Computed values

formula & space group & theory & result \\
\hline
Ca₃CuAg₂ & P4/mmm & GGA-PBEsol & volume of the unit cell 138.8 Å³; number of atoms in the cell 6 \\
MgSc2Ir & Fm-3m & r²SCAN & cell volume V (16 atoms) 296.4 Å³; volume per atom 18.52 Å³ \\
Ca2Sr2SiGe & P-4m2 & GGA-PBEsol & unit cell volume 198.0 Å³; number of formula units Z 1 \\
ordered In₀.₂Al₀.₈As₀.₂P₀.₂Sb₀.₆ & P1 & HSE & volume of the unit cell (10 atoms) 268.7 Å³ \\
TaVC₂ & P4/mmm & PET-OMat-S (machine-learned potential) & volume of the unit cell 41.19 Å³; number of formula units Z 1 \\
In₆N₂P₃As & P3m1 & r²SCAN & unit-cell volume (12 atoms) 271.0 Å³ \\
ordered SnS₁.₇₅Se₀.₂₅ & Cm & PBE+D3(BJ) & volume of the unit cell 550.3 Å³; number of atoms in the cell 24 \\
NiTi₅Nb₁₈O₃₆ & P3 & r²SCAN+U & conventional cell volume 786.0 Å³; number of atoms in the cell 60 \\
GeSi₆C & Amm2 & r²SCAN & volume of the conventional unit cell 282.9 Å³; number of formula units Z 2 \\
ScAgZn₂ & F-43m & GGA-PBEsol & conventional cell volume (Z = 4) 259.2 Å³ \\
YbZn₂P₂ & P-3m1 & MACE-MPA-0 (machine-learned potential) & unit cell volume 94.81 Å³; number of atoms in the cell 5 \\
Cu₂SCl & R3m & r²SCAN & unit cell volume (hexagonal axes) 222.2 Å³; number of formula units Z 3 \\
Sr₂ZrTiO₆ & Fm-3m & MACE-MPA-0 (machine-learned potential) & volume of the conventional unit cell 538.5 Å³; number of formula units Z 4 \\
Hf₆C₃N & C2 & GGA-PBEsol & unit cell volume (Z = 2) 288.1 Å³ \\
Hf2GaB6 & P6/mmm & MACE-MPA-0 (machine-learned potential) & unit cell volume (Z = 1) 89.22 Å³; volume per atom 9.913 Å³ \\
ordered Mg₀.₇₅Zn₀.₂₅S & P4/mmm & r²SCAN & cell volume 137.6 Å³; number of atoms in the cell 8; volume per atom 17.20 Å³ \\
Sr₂Bi₂S₇ & Imma & SevenNet-0 (machine-learned potential) & unit-cell volume 1170 Å³; number of atoms in the cell 44 \\
Nb3Te4S2 & C2/m & r²SCAN+D4 & unit cell volume (Z = 2) 452.2 Å³; volume per atom 25.12 Å³ \\
D022 VNi3 & I4/mmm & r²SCAN & conventional cell volume (8 atoms) 87.36 Å³ \\
K₂CaBr₄ & C2/m & r²SCAN+D3(BJ)-ATM & volume of the unit cell (Z = 2) 457.9 Å³ \\
Rb₂SrCdP₂ & P-4m2 & r²SCAN+D4+SOC & volume of the unit cell (Z = 1) 187.6 Å³; volume per atom 31.27 Å³ \\
SrMgNi(PO₄)₂ & P-1 & r²SCAN+U & cell volume (26 atoms) 303.7 Å³; volume per atom 11.68 Å³ \\
cubic niobium-tin & - & optB88-vdW & unit cell volume 149.8 Å³; number of atoms in the cell 8 \\
ordered K₀.₅Na₀.₅BH₄ & R-3m & r²SCAN & cell volume (hexagonal axes, 36 atoms) 368.6 Å³; volume per atom 10.24 Å³ \\
Bi₂WTe₅ & P2₁/m & r²SCAN+rVV10 & unit cell volume (16 atoms) 520.5 Å³ \\
CeHoH₂I₄ & P-6m2 & r²SCAN+rVV10 & unit-cell volume (8 atoms) 220.2 Å³ \\
AgZn8 & I4/mmm & r²SCAN & unit cell volume 261.5 Å³; number of formula units Z 2; volume per atom 14.53 Å³ \\
Hf₄Nb₄ZnIn & Cmmm & GGA-PBEsol & conventional cell volume (Z = 2) 381.0 Å³; volume per atom 19.05 Å³ \\
WAs & I4₁md & revTPSS & cell volume V 128.4 Å³; number of atoms in the cell 8 \\
Zr₂Ni₃Ir₃ & Pmmm & r²SCAN & volume of the conventional unit cell 114.8 Å³; number of formula units Z 1 \\
InZrS₂ & P-3m1 & r²SCAN & cell volume V 93.40 Å³; number of atoms in the cell 4 \\
Ru₄Bi₇Pb & Cm & r²SCAN & unit-cell volume 579.4 Å³; number of formula units Z 2 \\